DFT results

Task: estimate the DFT-r2SCAN result for Zr2Be2Zn (Cmmm).
Answer: reflectance at 450 nm 51 %, reflectance at 550 nm 52 %, reflectance at 633 nm 57 % and reflectance at 650 nm 58 %

Task: estimate the DFT-r2SCAN result for rhombohedral P1 S1 Y2 (R-3m).
Answer: reflectance at 450 nm 23 %, reflectance at 550 nm 13 %, reflectance at 633 nm 3 % and reflectance at 650 nm 6 %

Q: What does DFT-r2SCAN give for Ba2Au4AlGe3 (P-4m2)?
A: The reflectance at 450 nm is 49 %, the reflectance at 550 nm is 50 %, the reflectance at 633 nm is 51 % and the reflectance at 650 nm is 51 %.

Task: estimate the DFT-r2SCAN result for monoclinic Al3 Zn1 Zr3 (C2/m).
Answer: reflectance at 450 nm 45 %, reflectance at 550 nm 46 %, reflectance at 633 nm 49 % and reflectance at 650 nm 49 %

Q: What does DFT-r2SCAN give for monoclinic C3 Ge1 Ti6 (P21/m)?
A: The reflectance at 450 nm is 43 %, the reflectance at 550 nm is 45 %, the reflectance at 633 nm is 48 % and the reflectance at 650 nm is 49 %.

Task: estimate the DFT-r2SCAN result for orthorhombic C2 Re1 Tb2 (Pnma).
Answer: reflectance at 450 nm 43 %, reflectance at 550 nm 41 %, reflectance at 633 nm 42 % and reflectance at 650 nm 43 %

Q: What does DFT-r2SCAN give for orthorhombic Ag2 Au3 In1 (Pmmn)?
A: The reflectance at 450 nm is 57 %, the reflectance at 550 nm is 82 %, the reflectance at 633 nm is 86 % and the reflectance at 650 nm is 86 %.

Task: estimate the DFT-r2SCAN result for tetragonal C1 Ca1 Mo2 Si2 (P4/mmm).
Answer: reflectance at 450 nm 45 %, reflectance at 550 nm 55 %, reflectance at 633 nm 59 % and reflectance at 650 nm 58 %

Task: estimate the r²SCAN+U result for tetragonal Fe2 O9 Sr3 Ti1 (P4/mmm).
Answer: reflectance at 450 nm 28 %, reflectance at 550 nm 20 %, reflectance at 633 nm 17 % and reflectance at 650 nm 17 %

Task: estimate the DFT-r2SCAN result for TiRhP (P-62m).
Answer: reflectance at 450 nm 47 %, reflectance at 550 nm 49 %, reflectance at 633 nm 49 % and reflectance at 650 nm 51 %

Q: What does DFT-r2SCAN give for Cs4Au3 (I-43d)?
A: The reflectance at 450 nm is 13 %, the reflectance at 550 nm is 7 %, the reflectance at 633 nm is 2 % and the reflectance at 650 nm is 2 %.

Task: estimate the DFT-r2SCAN result for trigonal Pd4 Sn2 Ti3 (P-3m1).
Answer: reflectance at 450 nm 47 %, reflectance at 550 nm 48 %, reflectance at 633 nm 49 % and reflectance at 650 nm 50 %

Q: What does DFT-r2SCAN give for orthorhombic Ge7 La3 Ni2 (Cmmm)?
A: The reflectance at 450 nm is 52 %, the reflectance at 550 nm is 54 %, the reflectance at 633 nm is 59 % and the reflectance at 650 nm is 60 %.

Task: estimate the DFT-r2SCAN result for tetragonal Nb1 O4 Zr1 (I41md).
Answer: reflectance at 450 nm 10 %, reflectance at 550 nm 8 %, reflectance at 633 nm 9 % and reflectance at 650 nm 8 %

Task: estimate the DFT-r2SCAN result for rhombohedral Cu1 Pd2 Sc4 Zn1 (R-3m).
Answer: reflectance at 450 nm 26 %, reflectance at 550 nm 33 %, reflectance at 633 nm 52 % and reflectance at 650 nm 54 %

Task: estimate the DFT-r2SCAN result for hexagonal Ga5 Rh1 Zr3 (P-62m).
Answer: reflectance at 450 nm 51 %, reflectance at 550 nm 53 %, reflectance at 633 nm 52 % and reflectance at 650 nm 52 %